When HgSb4S8 (#15) is calculated with optB88-vdW, the conventional cell volume (Z = 8) is 2559 Å³.

When AlH3 (R-3c) is calculated with MS2, the conventional cell volume (hexagonal axes) is 196.1 Å³, the number of atoms in the cell is 24 and the volume per atom is 8.170 Å³.

When Ca2LaPt (#63) is calculated with DFT (r2SCAN), the conventional cell volume (16 atoms) is 513.8 Å³.

We ran hybrid DFT (HSE06) on Sc2FeGaC (#123) and found that its conventional cell volume is 73.70 Å³ and its number of formula units Z is 1.

We ran DFT (r2SCAN) on Hf3ZrPd4Ge4 (#6) and found that its conventional cell volume is 202.3 Å³ and its number of formula units Z is 1.

When Cs2AgPdI5 (#25) is calculated with r2SCAN+rVV10, the conventional cell volume (9 atoms) is 367.1 Å³ and the volume per atom is 40.79 Å³.

We ran r2SCAN+U+rVV10 on TlAg2MoBr8 (P-1) and found that its conventional cell volume (12 atoms) is 342.1 Å³.

We ran r2SCAN+U+rVV10 on Na2MoBr6 (#148) and found that its conventional cell volume (hexagonal axes, Z = 3) is 774.1 Å³ and its volume per atom is 28.67 Å³.

We ran r2SCAN+rVV10 on KN3 (#58) and found that its conventional cell volume (8 atoms) is 151.8 Å³ and its volume per atom is 18.98 Å³.

When Al2InGaO6 (#164) is calculated with MACE-MPA-0 (machine-learned potential), the conventional cell volume is 105.3 Å³, the number of formula units Z is 1 and the volume per atom is 10.53 Å³.

We ran DFT (r2SCAN) on TbCu4In (#216) and found that its conventional cell volume (Z = 4) is 370.3 Å³.

We ran hybrid DFT (HSE06) on Na6H(CN2)2F (#164) and found that its conventional cell volume (Z = 1) is 192.6 Å³.